Calculated properties

Calculations on Cu2CdO4 (copper cadmium oxide) (I41/amd) with r²SCAN + SOC yield a valence-band spin splitting Δ_v of 0.00 meV, a spin-splitting parameter α of the valence band of 0.00 eV Å, a conduction-band spin splitting of 0.00 meV and a k-linear conduction-band spin-splitting coefficient of 0.00 eV Å. With r²SCAN + SOC, we obtain for C2H4N4O3S (P21/c) a valence-band spin splitting Δ_v of 0.00 meV, a spin-splitting parameter α of the valence band of 0.00 eV Å, a conduction-band spin splitting of 0.00 meV and a k-linear conduction-band spin-splitting coefficient of 0.00 eV Å. Calculations on TlWAsO6 (Ima2) with r²SCAN + SOC yield a valence-band spin splitting Δ_v of 5 meV, a spin-splitting parameter α of the valence band of 0.11 eV Å, a conduction-band spin splitting of 16 meV and a k-linear conduction-band spin-splitting coefficient of 0.20 eV Å. With r²SCAN + SOC, we obtain for hexagonal YGaO3 (P63cm) a valence-band spin splitting Δ_v of 3 meV and a conduction-band spin splitting of 0.00 meV. With r²SCAN + SOC, we obtain for CaV2O6 (calcium metavanadate) (P-31m) a valence-band spin splitting Δ_v of 0.00 meV, a spin-splitting parameter α of the valence band of 0.00 eV Å, a conduction-band spin splitting of 0.00 meV and a k-linear conduction-band spin-splitting coefficient of 0.00 eV Å.